Simulation summary

With r2SCAN, we obtain for P₂Sc₆Se₃Zn (C2/m) an optical absorption per unit volume of a small spherical particle in water between 400 and 700 nm of 19 μm²/μm³ and an optical absorption per unit volume of a small spherical particle in water between 700 and 1350 nm of 11 μm²/μm³. Calculations on interstitial Ta in α-Si3N4 (P31c) with r2SCAN with HSE06 band edges (remark: further charges may be stable) yield a luminescence band width at 300 K for capture of an electron by the defect with charge +2 of 0.51 eV. With MGGAC, we obtain for FeHgLa₂O₆ (R-3) an average DOS within approximately ±0.2 eV of the Fermi level of 0.144 states/eV per atom, a spin polarization near E_F of 100 % and a largest local spin magnetic moment μ_spin of 3.654 μB. With HSE06, we obtain for the (10-10) surface of La3RhAg2In3 (P-62m) (6.5 Å film) (remark: doubtful: it includes the strain energy of another functional's geometry) a surface energy of 0.82 J m⁻². With PBE0, we obtain for Br₂CdCl₂Rb₂ (I4/mmm) a min. optical phonon freq. at Γ (imag. as negative) of 40.66 cm-1. With PBEsol, we obtain for Au4Ag2Cd3 (C2/m) (-0.8% biaxial strain in the (010) plane) an average volume per atom of 17.9 Å³/atom. With M05-2X, we obtain for β-O₇Si₂Y₂ (C2/m) (+0.75% (100) biaxial strain) a computed smallest direct gap of 9.555 eV. Calculations on Ca₂O₆TiV (P2₁/m) with r2SCAN+U yield a Θ_CW of -45 K.